DFT results

crystal & symmetry & theory & strain at the best match to Si(001) that keeps its symmetry [%] & smallest cell that fits Si(001) within 2% [Å²] & strain at the best simple match to Si(001) that keeps its symmetry [%] & strain at the best simple match to Si(001) [%] \\
\hline
TcFeAl & I4mm & r²SCAN & 6.5 & 74 & 6.5 & 6.5 \\